compound; space group; theory; computed minimum direct band gap [eV]; bandgap calculated with spin–orbit coupling (SOC) [eV]
BaMgAsH; P3m1, trigonal; HSE; 2.92; 2.43